Calculated properties

Sr2MgCrN4 (space group Pmmn) / r²SCAN / static permittivity 14.6
K3AgO2 (space group Ibam) / GGA-PBEsol / static permittivity 8.5
Li2RaGeSe4 (space group I-42m) / r²SCAN / static permittivity 9.1
UNCl (space group P4/nmm) / r²SCAN+U and PBEsol+U / static permittivity 34.2
Ba2MnTe3 (space group Pnma) / r²SCAN+rVV10 and HSE06 / static permittivity 11.3
IrP3O9 (space group P-1) / r²SCAN / static permittivity 4.5
Al6N5As (space group P31m) / GGA-PBEsol / static permittivity 11.5
AgAlCl3Br (space group P1), on the lattice of AgGaCl3Br / r²SCAN / static permittivity 4.8